Computed values

With r²SCAN, we obtain for Zn4ScGd (space group P6/mmm, #191) a Vzz(Gd) of -11.8 ×10²¹ V/m², an electric field gradient asymmetry η at the gadolinium nucleus of 0.00, a magnitude of the Gd quadrupole coupling constant of 362 MHz, a position of the highest-frequency peak in the gadolinium NQR spectrum of 181 MHz, a Vzz(Sc) of -1.25 ×10²¹ V/m² and an electric field gradient asymmetry η at the scandium nucleus of 0.00.
Calculations on PtPd3Co8Ni4 (space group P3m1, #156) with HSE12s (remark: doubtful: it includes the strain energy of another functional's geometry) yield a NiCo2Pd–NiCo2Pt mixing energy (P3m1 endmembers as reference) of -62.28 meV per atom.
With r²SCAN, we obtain for SrGa2O4 (space group Pnma) (on the lattice of SrAl2O4) a lowest ω_opt(Γ) (< 0 if imaginary) of 103.5 cm^-1.
Calculations on W4VNb5 (space group P4/mmm, #123) with r²SCAN yield a magnitude of the spin contribution to the vanadium magnetic moment in the presence of SOC of 1.43 μ_B.
With r2SCAN+U, we obtain for NiCs3F7 (space group P4/mbm, #127) (remark: without LO-TO splitting) an ω_max(Γ) of 655 cm^-1.
With r²SCAN, we obtain for SnGaPd4 (space group Pnma, #62) a volume of 16.0 Å³ per atom.
Calculations on Ir12Fe3Cr (space group P4/mmm, #123) with r²SCAN yield a net magnetization of 0.13 T and a spin polarisation at the Fermi level of -4 %.
Calculations on MgLu2Ge2 (space group P4/mbm, #127) with r2SCAN with spin–orbit coupling (remark: The undoped crystal's own electrons and holes change the coefficient by 10 μV/K or more up to 10²¹ per cm³ at 300 K, up to 10²¹ at 600 K and up to 10²¹ at 900 K, and the second set's often at heavier doping and lower temperature too. Those values hang on the overlap, and on giving electrons and holes the same relaxation time. r2SCAN can close a real gap. HSE06 gives these bands no gap) yield a thermopower S (undoped, T = 300 K) of 3 μV K⁻¹, a thermopower S (undoped, T = 600 K) of 5 μV K⁻¹ and a thermopower S (undoped, T = 900 K) of 7 μV K⁻¹.
Calculations on Al4GeO4 (space group Cmc2_1, #36) with PBEsol yield an effective mass of electrons of 0.29 mₑ.
Calculations on CuPd9Mn2 (space group P4/mmm, #123) with r²SCAN yield a heat of formation of -0.26 eV atom⁻¹.
With r²SCAN, we obtain for Er5Ge3C (space group P6_3/mcm, #193) a free-carrier plasma frequency of 2.01 eV, an RMS Fermi velocity of 2.20 ×10⁵ m/s, an interconnect figure of merit ρλ of 29.5 ×10⁻¹⁶ Ω m², a smallest intraband plasma frequency of 1.22 eV, an ωp,max of 3.01 eV and a ρ0λ along the best axis of 14.2 ×10⁻¹⁶ Ω m².
Calculations on Pb2GeF8 (space group C2/m, #12) with r²SCAN yield a Vzz(Pb) of 18.2 ×10²¹ V/m², an electric field gradient asymmetry η at the lead nucleus of 0.80, a Vzz(Ge) of -5.90 ×10²¹ V/m², an electric field gradient asymmetry η at the germanium nucleus of 0.07, a magnitude of the Ge quadrupole coupling constant of 28.0 MHz and a position of the highest-frequency peak in the germanium NQR spectrum of 4.66 MHz.
Calculations on VInTe3 (space group P2_1/m, #11) with r2SCAN+rVV10 (remark: the magnetic order is undecided) yield a magnetic moment per atom of 0.46 Bohr magnetons per atom.
Calculations on Pmc21 AlGaN2(100) [wurtzite (11-20)] on P21/m HfSe3(001) with r2SCAN+rVV10 yield a work of separation W_sep of 0.39 J m⁻², a shortest nearest-neighbour distance across the interface of 2.95 angstrom and an interface dipole potential of 0.68 eV.
With PBEsol, we obtain for AuAsO2 (space group P2_1/m, #11) a direction-averaged optical dielectric constant of 8.205 and a direction-averaged n(0) of 2.864.
Calculations on LiZn2F5 (space group Cmcm) with r²SCAN yield a distance to the convex hull of 39 meV per atom, an atomization energy per atom of 3.81 eV atom⁻¹ and a ρ of 3.99 g/cc.